Simulation summary

Cd5S2Se3 in R3m by PET-OMat-S+D3(BJ) (machine-learned potential) → unit cell volume (hexagonal axes) 817.5 Å³, number of formula units Z 3